r²SCAN run on tetragonal K₄UO₁₀P₂ in No. 137 finished: field gradient Vzz (K) = 1.47 ×10²¹ V/m², field gradient's asymmetry (K) = 0.37, quadrupole coupling size (K) = 2.14 MHz, highest NQR line (K) = 1.10 MHz, field gradient Vzz (U) = 94.3 ×10²¹ V/m², field gradient's asymmetry (U) = 0.00